DFT results

When K4H2ClBr (P2/m) is calculated with DFT-r2SCAN, the unit cell volume (Z = 1) is 227.9 Å³.